crystal; symmetry; system; theory; remark; electron work function [eV]; observed
Sc3Zn2Al; Cmmm; (1 0 0) face; PBEsol; -; 3.95; -
CaPdAgZn; R3m; (11-20) face, slab thickness = 8.8 Å; r²SCAN; -; 3.79; -
C15 HfNi2; Fd-3m; (110) surface, ending in HfNi over Ni; r²SCAN; -; 3.59; -
CaPd3V4O12; Im-3; (100) surface, ending in 2 O over 2 O and 4 V; r²SCAN; -; 4.81; -
Cr3Al4; I4/mmm; (1 0 3) face, outermost layer Al, subsurface Cr; r²SCAN; -; 4.25; -
RbKPtTe2; Imm2; (1 0 0) face, slab thickness = 10.0 Å; PBEsol; doubtful; 3.50; -
Nb5SiSb2; I4/mcm; (1 0 1) face; r2SCAN+rVV10; -; 4.30; -
PdCuAl2; Fm-3m; (1 1 0) face, slab thickness = 10.6 Å; PBEsol; -; 4.73; -
HfTa2Al2; P4/mbm; (1 0 0) face, slab thickness = 10.7 Å; r²SCAN; -; 4.12; -
Ni4Au2Si7; C2/m; (0 0 1) face, outermost layer half a layer of Si, subsurface Au; r²SCAN; -; 4.90; -
RuFeP4; P2/m; (1 1 0) face, slab thickness = 7.3 Å; r²SCAN; -; 4.97; -
NbW2Mo; F-43m; (1 1 0) face, slab thickness = 6.7 Å; PBEsol; -; 4.78; -
PaIrSn; F-43m; (1 0 0) face; r²SCAN; -; 3.80; -
rock-salt MnN; -; (1 0 0) face; r²SCAN; -; 3.75; -
Tm2Pt; Pnma; (0 0 1) face, outermost layer Tm, subsurface Pt; r²SCAN; -; 2.91; -
LiMg4RhF12; Cmm2; (0 1 0) face; r²SCAN; -; 7.34; -
Cu2Ag3; P4/nmm; (0 0 1) face; r²SCAN; -; 4.16; -
Cr3N2; R-3c; (10-10) face, outermost layer half a layer of Cr3N2, subsurface Cr3N2; r²SCAN; -; 3.78; -
BaAg2Ge2; -; (100) film, thickness of about 9 Å, with substitution of the outermost Ag by Cu; r²SCAN; -; 3.46; -
Co; Fm-3m; (1 1 0) face, outermost layer Co, subsurface Co; r²SCAN; -; 4.55; Co (fcc, Fm-3m): work function = 5 eV
CaPd2Au4; I4/mmm; (101) surface, 8.4 Å film; HSE06; -; 4.83; -
Sr2GaSnN; P2_1/m; (0 0 1) face; r²SCAN; -; 2.48; -
Y2Fe12Co5; R-3m; (10-11) surface; r²SCAN; -; 3.81; -
TmNi2Al3; P6/mmm; (11-20) face, outermost layer 2 Al, subsurface Al; r²SCAN; -; 4.34; -